Calculations on V2Cr2Al [R-3m, No. 166] with r2SCAN + SOC yield a magnetocrystalline anisotropy constant of -0.72 MJ/m³ and an E_MCA of -0.076 meV per magnetic atom.

Calculations on Zr2MnGa8 [P4/mmm, No. 123] with r2SCAN + SOC yield a magnetocrystalline anisotropy constant of -0.30 MJ/m³ and an E_MCA of -0.34 meV per magnetic atom.

Calculations on Mg14MnZn [P-6m2] with r2SCAN + SOC yield a magnetocrystalline anisotropy constant of -0.018 MJ/m³, an E_MCA of -0.038 meV per magnetic atom and a spin-only saturation magnetization μ₀M_s of 0.14 T.

Calculations on VMoPt4 [Pmmm, No. 47] with r2SCAN + SOC yield a magnetocrystalline anisotropy constant of 0.42 MJ/m³ and an E_MCA of 0.23 meV per magnetic atom.

With r2SCAN + SOC, we obtain for Na3ZrV2S6 [C2/m] a magnetocrystalline anisotropy constant of 0.096 MJ/m³ and an E_MCA of 0.068 meV per magnetic atom.

Calculations on Tl2MnCl6 [Fm-3m] with r2SCAN + SOC yield a magnetocrystalline anisotropy constant of -0.0056 MJ/m³ and an E_MCA of -0.0078 meV per magnetic atom.

Calculations on Fe5Zn4 [I4/mmm, No. 139] with r2SCAN + SOC yield a magnetocrystalline anisotropy constant of 0.46 MJ/m³, an E_MCA of 0.064 meV per magnetic atom, a μ₀H_a of 0.85 T, a magnetic hardness parameter κ of 0.56, a theoretical maximum energy product of 363 kJ/m³ and a spin-only saturation magnetization μ₀M_s of 1.35 T.

With r2SCAN + SOC, we obtain for Ca3Ni7Pt2 [R-3m, No. 166] a magnetocrystalline anisotropy constant of 0.79 MJ/m³, an E_MCA of 0.13 meV per magnetic atom and a spin-only saturation magnetization μ₀M_s of 0.19 T.

Calculations on VPd2Pt9 [P4/mmm, No. 123] with r2SCAN + SOC yield a magnetocrystalline anisotropy constant of 1.71 MJ/m³ and an E_MCA of 1.9 meV per magnetic atom.

Calculations on V4SiAs2 [I4/mcm] with r2SCAN + SOC yield a magnetocrystalline anisotropy constant of -0.39 MJ/m³ and an E_MCA of -0.063 meV per magnetic atom.

Calculations on Ni5Rh6Cu [Immm, No. 71] with r2SCAN + SOC yield a magnetocrystalline anisotropy constant of 3.32 MJ/m³, an E_MCA of 0.28 meV per magnetic atom, a μ₀H_a of 11 T, a magnetic hardness parameter κ of 2.67, a theoretical maximum energy product of 116 kJ/m³ and a spin-only saturation magnetization μ₀M_s of 0.76 T.

Calculations on Sc3MnGa3Ge2 [P-62m, No. 189] with r2SCAN + SOC yield a magnetocrystalline anisotropy constant of 0.11 MJ/m³ and an E_MCA of 0.11 meV per magnetic atom.

Calculations on ScV4Ru5 [P4/mmm, No. 123] with r2SCAN + SOC yield a magnetocrystalline anisotropy constant of -0.059 MJ/m³ and an E_MCA of -0.013 meV per magnetic atom.

Calculations on Mn2Pt9Zn [P4/mmm, No. 123] with r2SCAN + SOC yield a magnetocrystalline anisotropy constant of -0.22 MJ/m³, an E_MCA of -0.12 meV per magnetic atom and a spin-only saturation magnetization μ₀M_s of 0.58 T.

With r2SCAN + SOC, we obtain for Zr6CrRu5 [Immm, No. 71] a magnetocrystalline anisotropy constant of 0.097 MJ/m³, an E_MCA of 0.13 meV per magnetic atom and a spin-only saturation magnetization μ₀M_s of 0.11 T.

Calculations on MnIrGe2 [Pmmn, No. 59] with r2SCAN + SOC yield a magnetocrystalline anisotropy constant of 7.73 MJ/m³, an E_MCA of 2.8 meV per magnetic atom, a μ₀H_a of 31 T, a magnetic hardness parameter κ of 4.94, a theoretical maximum energy product of 79 kJ/m³ and a spin-only saturation magnetization μ₀M_s of 0.63 T.

With r2SCAN + SOC, we obtain for Ba3Cr2O6 [R-3c, No. 167] a magnetocrystalline anisotropy constant of -0.40 MJ/m³ and an E_MCA of -0.20 meV per magnetic atom.

Calculations on Ta2V3Co [R-3m] with r2SCAN + SOC yield a magnetocrystalline anisotropy constant of 2.31 MJ/m³, an E_MCA of 1.2 meV per magnetic atom, a μ₀H_a of 27 T, a magnetic hardness parameter κ of 8.06, a theoretical maximum energy product of 9 kJ/m³ and a spin-only saturation magnetization μ₀M_s of 0.21 T.